## CaMg5Se6 (space group C2/m), -0.5% biaxial strain in the (100) plane
PBE0 results
calculated bandgap: 3.7 eV